Simulation summary

K2EuSiSe5 [P21/c] was studied in r2SCAN+rVV10, where its field gradient Vzz (Eu) equals -7.78 ×10²¹ V/m², its field gradient's asymmetry (Eu) equals 0.49, its quadrupole coupling size (Eu) equals 170 MHz, its highest NQR line (Eu) equals 48.9 MHz, its field gradient Vzz (Si) equals 1.42 ×10²¹ V/m² and its field gradient's asymmetry (Si) equals 0.72. Co4 Ga1 Mn2 Si1 [R-3m] was studied in DFT-r2SCAN, where its field gradient Vzz (Mn) equals 0.08 ×10²¹ V/m², its field gradient's asymmetry (Mn) equals 0.00, its quadrupole coupling size (Mn) equals 0.608 MHz, its highest NQR line (Mn) equals 0.183 MHz, its field gradient Vzz (Ga) equals 0.27 ×10²¹ V/m² and its field gradient's asymmetry (Ga) equals 0.00.